First-principles data

| compound | symmetry | method | result |
|---|---|---|---|
| AgO2Y | R-3m, no. 166 | r2SCAN | unit cell volume (hexagonal axes, 12 atoms) 197.9 Å³; volume per atom 16.49 Å³ |
| C4SiSn3 | P-43m, no. 215 | PET-OMAD-S (machine-learned potential) | unit cell volume (8 atoms) 114.6 Å³ |
| LiO2Sb | Pbcn, no. 60 | r2SCAN+rVV10 | unit cell volume (Z = 8) 476.8 Å³; volume per atom 14.90 Å³ |
| Al15As31Ga16Ge2 | R3m, no. 160 | r2SCANh | unit cell volume (hexagonal axes) 4376 Å³; number of atoms in the cell 192 |